Calculated properties

orthorhombic Ba₅AlRu₂O₁₁ (space group #62) | DFT-r2SCAN | electron density-of-states effective mass 16 m_0 | effective conduction band density of states (300 K) 1.6e+21 cm⁻³ | energy distance to the next-lowest conduction band with the same spin orientation 0.00 eV | hole DOS mass mdh 16 m_0 | 300 K effective density of valence-band states NV 1.6e+21 cm⁻³ | separation of the two highest valence bands in the VBM spin channel 0.00 eV
LaInWO6 (space group P-31c) | DFT-r2SCAN | In 5p electron count per atom (filled states) 0.6 | VBM-referenced center of mass of the occupied In 5p partial DOS -3.12 eV | W 5d electron count per atom (filled states) 3.0 | VBM-referenced center of mass of the occupied W 5d partial DOS -4.00 eV | O 2p electron count per atom (filled states) 4.8 | VBM-referenced center of mass of the occupied O 2p partial DOS -1.91 eV
monoclinic BaPd₂S₄ (space group #11), Br(S), Wyckoff position 2e at (0.8, 0.25, 0.51) | r2SCAN with HSE06 band edges | zero-phonon line energy E_ZPL for capture of an electron by the defect with charge +1 0.92 eV | reorganisation energy λ for electron capture by a centre of charge +1 0.37 eV | mean phonon energy of the q → q − 1 electron-capture transition with q = +1 18 meV | lower limit of the Huang-Rhys parameter for electron capture at q = +1 20.7 | configuration-coordinate crossing-point barrier for electron capture by the +1 charge state 0.21 eV | free-to-bound emission peak (radiative electron capture, initial q = +1) 0.55 eV
cubic Zr₃Cu₃C (space group #227) | DFT-r2SCAN | bulk modulus K 151 GPa